First-principles data

formula & symmetry & method & perceptual lightness L* & CIE a* & CIE b* & chroma (C*$_{ab}$) \\
\hline
Ti$_3$NbSn$_2$C$_2$ & P3m1, no. 156 & DFT-r2SCAN & 73 & -1 & -3 & 3 \\
Nd2ReC2 & Pnma & DFT-r2SCAN & 73 & -3 & 8 & 9 \\
LaAuIn$_3$ & I4mm, no. 107 & DFT-r2SCAN & 81 & 1 & 0.00 & 1 \\
Ta$_3$Nb$_4$Ni$_6$ & R-3m, no. 166 & DFT-r2SCAN & 81 & 0.00 & 0.00 & 0.00 \\
TaZnGa$_2$ & P4/mmm, no. 123 & DFT-r2SCAN & 75 & 4 & 6 & 7 \\
MgHf$_4$Ru$_5$ & P4/mmm, no. 123 & DFT-r2SCAN & 74 & 4 & 0.00 & 4 \\
Pt3AlB & R-3c & DFT-r2SCAN & 76 & -1 & -1 & 1 \\
Ca$_2$Rh$_5$B$_2$Bi & P4/mbm, no. 127 & DFT-r2SCAN & 76 & 1 & 7 & 7 \\
Sr2Pd9Sn4 & P-3m1 & DFT-r2SCAN & 78 & 4 & 10 & 11 \\
Ta$_6$Al$_7$ & R-3m, no. 166 & DFT-r2SCAN & 79 & 0.00 & 2 & 2 \\
Zr$_6$PtAl$_2$ & P-62m, no. 189 & DFT-r2SCAN & 78 & 2 & -4 & 4 \\
SrNi$_2$Zn$_2$ & I4/mmm, no. 139 & DFT-r2SCAN & 82 & 2 & 0.00 & 2 \\
Tb$_2$Mo$_3$Si$_4$ & P2$_1$/c, no. 14 & DFT-r2SCAN & 75 & 0.00 & 1 & 1 \\
Pd$_3$Zn$_2$Al & P-3m1, no. 164 & DFT-r2SCAN & 81 & 8 & 21 & 22 \\
CH$_5$S & Cc, no. 9 & r2SCAN+rVV10 & 66 & -7 & 16 & 17 \\
HfCo$_7$ & P4/mmm, no. 123 & DFT-r2SCAN & 82 & -1 & 2 & 2 \\
BaCaMgAu$_2$ & I-4m2, no. 119 & DFT-r2SCAN & 86 & -2 & 0.00 & 2 \\
HfNi$_5$P & P4/mmm, no. 123 & DFT-r2SCAN & 80 & -3 & 3 & 4 \\
Sr$_2$Mg$_6$Sn$_3$ & P-62m, no. 189 & DFT-r2SCAN & 78 & -1 & -5 & 5 \\
Pt$_2$AgAu & R-3m, no. 166 & DFT-r2SCAN & 83 & 0.00 & 4 & 4 \\
Sr$_2$AuIn & P2$_1$/m, no. 11 & DFT-r2SCAN & 83 & -4 & 19 & 19 \\
TiRhSi & P2$_1$/m, no. 11 & DFT-r2SCAN & 80 & -1 & 3 & 4 \\
SrAg$_6$P$_2$ & P4/mmm, no. 123 & DFT-r2SCAN & 72 & -2 & 2 & 3 \\
Ti$_5$Ta$_2$Nb & Fmm2, no. 42 & DFT-r2SCAN & 78 & 1 & -1 & 1 \\
Sr2PdZn3Sn4 & P-4m2 & DFT-r2SCAN & 77 & -4 & -3 & 5 \\
Mg$_3$Zn$_2$In & P4/mmm, no. 123 & DFT-r2SCAN & 90 & 1 & -4 & 4 \\
Y$_2$RhPd & P4/mmm, no. 123 & DFT-r2SCAN & 72 & 8 & 4 & 9 \\
Ba$_2$Ag$_2$Au$_{15}$ & R-3m, no. 166 & DFT-r2SCAN & 84 & 4 & 19 & 20 \\
Ba$_2$Pd$_6$BiAs & R-3m, no. 166 & DFT-r2SCAN & 76 & -2 & 5 & 5 \\
HfZrCu$_2$Ga$_2$ & P-6m2, no. 187 & DFT-r2SCAN & 75 & 2 & 5 & 6 \\
Mn2P & P4/nmm & DFT-r2SCAN & 78 & -1 & 5 & 5 \\
Chevrel-phase SmMo$_6$S$_8$ & - & DFT-r2SCAN & 73 & -1 & 4 & 4 \\